ordered SnTe0.5S0.5 [Pmc21, no. 26] by r2SCAN+rVV10 => computed smallest direct gap including spin–orbit coupling (SOC) 0.70 eV
LaAgTa2O7 [I-4m2, no. 119] by DFT (r2SCAN) => computed smallest direct gap including spin–orbit coupling (SOC) 1.69 eV
Tl2ZrBr6 [R-3, no. 148] by r2SCAN+rVV10 => computed smallest direct gap including spin–orbit coupling (SOC) 2.86 eV
InSiTe [R-3m, no. 166] by r2SCAN+rVV10 => computed smallest direct gap including spin–orbit coupling (SOC) 0.50 eV
BaPoO3 [P21/m, no. 11] by DFT (r2SCAN) => computed smallest direct gap including spin–orbit coupling (SOC) 1.68 eV
PbIn2I8 [C2/m, no. 12] by r2SCAN+rVV10 => computed smallest direct gap including spin–orbit coupling (SOC) 1.92 eV
NaCaTaO4 [Cmcm, no. 63] by DFT (r2SCAN) => computed smallest direct gap including spin–orbit coupling (SOC) 4.72 eV
LaIBr2 [Cmcm, no. 63] by r2SCAN+rVV10 => computed smallest direct gap including spin–orbit coupling (SOC) 2.67 eV
ZrSn2Cl8 [C2/m, no. 12] by r2SCAN+rVV10 => computed smallest direct gap including spin–orbit coupling (SOC) 2.76 eV
Na3Tl3PdBr8 [C2/m] by r2SCAN+rVV10 => computed smallest direct gap including spin–orbit coupling (SOC) 1.23 eV
Li6SnI8 [Fm-3m, no. 225] by r2SCAN+rVV10 => computed smallest direct gap including spin–orbit coupling (SOC) 2.92 eV
RaLuCuSe3 [Cmcm, no. 63] by r2SCAN+rVV10 => computed smallest direct gap including spin–orbit coupling (SOC) 1.40 eV
CsRb2Np3O12 [R-3m] by DFT (r2SCAN) => computed smallest direct gap including spin–orbit coupling (SOC) 0.81 eV
calomel (HgCl) by r2SCAN+rVV10 => computed smallest direct gap including spin–orbit coupling (SOC) 3.40 eV
InSbBr6 [C2] by r2SCAN+rVV10 => computed smallest direct gap including spin–orbit coupling (SOC) 2.69 eV
Cs2Sb [Pnma] by r2SCAN+rVV10 => computed smallest direct gap including spin–orbit coupling (SOC) 0.60 eV
Ca2SnO4 [Imma] by DFT (r2SCAN) => computed smallest direct gap including spin–orbit coupling (SOC) 3.16 eV; vs experiment: Ca2SnO4 (Pbam): band gap 5.05 eV
RaSr2In6O12 [P-6] by DFT (r2SCAN) => computed smallest direct gap including spin–orbit coupling (SOC) 2.52 eV
Rb2YBiTe4 [P2/m, no. 10] by r2SCAN+rVV10 => computed smallest direct gap including spin–orbit coupling (SOC) 1.29 eV
ordered Rb0.5K0.5ZnSb [P-3m1, no. 164] by r2SCAN+rVV10 => computed smallest direct gap including spin–orbit coupling (SOC) 0.82 eV
CsCu2I2Cl [P21/m, no. 11] by r2SCAN+rVV10 => computed smallest direct gap including spin–orbit coupling (SOC) 2.33 eV
RbV2SbO8 [Pnma, no. 62] by DFT (r2SCAN) => computed smallest direct gap including spin–orbit coupling (SOC) 3.50 eV
CaCd2TeO6 [P21/c, no. 14] by DFT (r2SCAN) => computed smallest direct gap including spin–orbit coupling (SOC) 2.44 eV